[r2SCAN] Ag2AsPSe2 (space group P21/m), m/n superlattice, m = 1, n = 1: P–neighbour distance averaged over the 4 closest atoms = 2.336 Å, As–neighbour distance averaged over the 4 closest atoms = 2.494 Å
[r2SCAN] AlGa4NP3Sb (space group Cm): P–neighbour distance averaged over the 4 closest atoms = 2.365 Å, N–neighbour distance averaged over the 4 closest atoms = 2.051 Å